First-principles data

At the r²SCAN+U level, NaCeMgBr6 [#163] shows a total magnetic moment of 1.00 μB per formula unit.
At the r²SCAN+rVV10 level, Na2BaNiSi3 [#63] shows a net moment of 0.00 μB/formula unit.
At the r²SCAN level, AgMnInTe3 [#8] shows a magnetic moment of 0.00 μB per formula unit.
According to r²SCAN+U, tricobalt tetroxide [#23] has a net moment per formula unit of 0.00 μB.
According to r²SCAN+rVV10, RbScI3 [#194] has a magnetic moment of 0.00 μB/formula unit.
According to r²SCAN, Ca2LaGe4 [Immm] has a magnetic moment per formula unit of 0.00 μB.
At the r²SCAN+U level, CuNi3MnO5 [#8] shows a net moment of 6.0 μB/formula unit.
According to PBEsol, K3Au3P2 [R-3m] has a total magnetic moment of 0.00 μB per formula unit.
According to r²SCAN, AlB2-type CaGa2 [P6/mmm] has a magnetic moment per formula unit of 0.00 μB.
At the r²SCAN level, CaPt2AuO6 [#65] shows a net magnetic moment of 0.00 μB/formula unit.
According to r²SCAN, LaLuO3 [Pnma] has a magnetic moment per formula unit of 0.00 μB.
According to r²SCAN, Mo2Pd9Cu [#123] has a net moment m per formula unit of 0.00 μ_B.